Calculated properties

Within SevenNet-0+D3(BJ) (machine-learned potential), BiSbTe3 (space group C2/m) is found to have a unit cell volume of 649.7 Å³, a number of formula units Z of 4 and a volume per atom of 32.48 Å³. Within HSE06, TiLu2O5 (space group Pnma, orthorhombic) is found to have a cell volume (Z = 4) of 411.2 Å³. Ni5Co2Fe5 (space group C2/m, monoclinic) was studied in EAM (force field), where its unit-cell volume (24 atoms) equals 270.2 Å³. AlSi12C12NH (space group P3m1, trigonal) was studied in r²SCAN+rVV10, where its unit cell volume (Z = 2) equals 556.2 Å³ and its volume per atom equals 10.30 Å³. Sn3PbS8 (space group P422) was studied in r²SCAN, where its unit cell volume equals 275.1 Å³ and its number of atoms in the cell equals 12. Within SevenNet-l3i5 (machine-learned potential), sodium cuprate(III) (space group Cmcm, orthorhombic) is found to have a volume of the unit cell of 220.5 Å³ and a number of atoms in the cell of 16. Hf3Sc4O12 (space group P-1, triclinic) was studied in r²SCAN, where its volume of the conventional unit cell (Z = 2) equals 441.2 Å³. AmYO4 (space group R-3m, rhombohedral) was studied in r²SCAN, where its volume of the unit cell (hexagonal axes, Z = 3) equals 227.5 Å³. Within PBEsol, Ni3AgAu2In6 (space group R-3) is found to have a unit cell volume (hexagonal axes) of 696.0 Å³ and a number of formula units Z of 3. Within HSEsol, WPt5 (space group P2/m) is found to have a unit cell volume of 89.14 Å³ and a number of atoms in the cell of 6. Within r²SCAN, Ga2ScMg (space group P4/mmm, tetragonal) is found to have a conventional cell volume of 71.76 Å³ and a number of atoms in the cell of 4. IrFeNa2O6 (space group P2_1/c, monoclinic) was studied in r²SCAN+U, where its volume of the unit cell equals 218.6 Å³ and its number of atoms in the cell equals 20. Within HSE06, beryllium fluoride (space group I-42d, tetragonal) is found to have a unit cell volume of 161.4 Å³ and a number of formula units Z of 4. Within PBE, PtMgLiP (space group F-43m, cubic) is found to have a unit cell volume of 232.8 Å³, a number of formula units Z of 4 and a volume per atom of 14.55 Å³. MnCdTe2 (space group R3m, rhombohedral) was studied in PBEsol (remark: not the ground state), where its volume of the conventional unit cell (hexagonal axes, Z = 3) equals 387.1 Å³ and its volume per atom equals 32.26 Å³. Within SevenNet-l3i5 (machine-learned potential), SnCa6SiO2 (space group Fm-3m, cubic) is found to have a unit cell volume of 876.9 Å³ and a number of formula units Z of 4. Within r²SCAN, CdNi (space group Fd-3m, cubic) is found to have a volume of the unit cell (96 atoms) of 1462 Å³. MoNb (space group R-3m, rhombohedral) was studied in r²SCAN, where its unit cell volume (hexagonal axes) equals 103.2 Å³ and its number of formula units Z equals 3. Within PBEsol, titanium diantimonide (space group I4/mcm, tetragonal) is found to have a cell volume V of 251.6 Å³ and a number of atoms in the cell of 12. Within r²SCAN, Ni3MnSi8 (space group Pm-3m, cubic) is found to have a conventional cell volume (12 atoms) of 156.2 Å³. Within r²SCAN+U+rVV10, Mn3Cs2Br8 (space group C2/m, monoclinic) is found to have a cell volume (26 atoms) of 908.2 Å³ and a volume per atom of 34.93 Å³. Within MEAM (force field), MnFe3 (space group P4/mmm) is found to have a volume of the unit cell of 47.40 Å³ and a number of atoms in the cell of 4. BiInCsH (space group P3m1, trigonal) was studied in SCAN0, where its unit-cell volume (Z = 1) equals 131.0 Å³ and its volume per atom equals 32.75 Å³. W3BP2 (space group P-62m, hexagonal) was studied in PBE, where its cell volume V (6 atoms) equals 81.30 Å³. Cu2AuSbS4 (space group I-42m, tetragonal) was studied in PET-MAD-S 1.6 (machine-learned potential), where its volume of the conventional unit cell (Z = 2) equals 330.0 Å³. Within r²SCAN+rVV10, SnTe2O6 (space group P2_1/c, monoclinic) is found to have a unit-cell volume of 282.6 Å³ and a number of formula units Z of 2. maleevite (BaSi2B2O8) was studied in r²SCAN, where its unit cell volume (Z = 4) equals 607.4 Å³. Within PBEsol, Ti3HfGe2 (space group I4mm, tetragonal) is found to have a volume of the unit cell of 198.2 Å³, a number of formula units Z of 2 and a volume per atom of 16.52 Å³. Within HSE06+D3, Ga2ZnGeAs4 (space group I-42m, tetragonal) is found to have a volume of the conventional unit cell (Z = 2) of 351.2 Å³. Within rev-vdW-DF2, BeMgNF (space group R-3m, rhombohedral) is found to have a unit cell volume (hexagonal axes, 24 atoms) of 219.6 Å³ and a volume per atom of 9.150 Å³. δ′-Al3Li was studied in r²SCAN, where its volume of the conventional unit cell (Z = 1) equals 63.84 Å³. Within r²SCAN, ReV8 (space group I4/mmm, tetragonal) is found to have a cell volume (18 atoms) of 240.6 Å³ and a volume per atom of 13.37 Å³.